Task: estimate the r2SCAN+rVV10 shifted to the HSE06 gap result for BBr3 in P63/m.
Answer: RI at 589 nm (polarization ⊥ c) 1.92 and real part of the refractive index for E ∥ c at 589 nm 1.64

Task: estimate the r2SCAN+rVV10 shifted to the HSE06 gap result for NaCaB5O6(OH)6·5H2O in P-1.
Answer: refractive index at 37° from [001] at a wavelength of 589 nm 1.51, refractive index for 589 nm light polarised at an angle of 21° to the a-axis 1.52 and index of refraction at 589 nm along a principal axis tilted 42° from b 1.54

Task: estimate the r2SCAN+rVV10 shifted to the HSE06 gap result for K3TlPu2S6 in C2/m.
Answer: refractive index for 589 nm light polarised at an angle of 8° to the a-axis 2.35, n (λ = 589 nm, E nearly ⊥ ab) 2.37 and refractive index n_b at 589 nm 2.47

Task: estimate the r2SCAN shifted to the HSE06 gap result for BBrCa₂N₂ in R-3m.
Answer: RI at 589 nm (polarization ⊥ c) 1.87 and real part of the refractive index for E ∥ c at 589 nm 2.03

Task: estimate the r2SCAN+rVV10 shifted to the HSE06 gap result for Mn₂S₆Sn in C2/m.
Answer: refractive index n_b at 589 nm 4.12, refractive index at 37° from [001] at a wavelength of 589 nm 3.74 and refractive index for 589 nm light polarised at an angle of 53° to the a-axis 4.72

Task: estimate the r2SCAN+rVV10 shifted to the HSE06 gap result for AsFr₂Tl in Amm2.
Answer: refractive index along the a axis at 589 nm 2.92, refractive index n_b at 589 nm 2.51 and real part of the refractive index for E ∥ c at 589 nm 3.02

Task: estimate the r2SCAN shifted to the HSE06 gap result for KCN in Pmmn.
Answer: refractive index along the a axis at 589 nm 1.42, refractive index n_b at 589 nm 1.42 and real part of the refractive index for E ∥ c at 589 nm 1.60
When KCN (cubic, Fm-3m) is measured, the refractive index is 1.41 (at 589 nm).

Task: estimate the r2SCAN+rVV10 shifted to the HSE06 gap result for Mo₂Se₄Te₂W in P3m1.
Answer: RI at 589 nm (polarization ⊥ c) 4.68 and real part of the refractive index for E ∥ c at 589 nm 3.50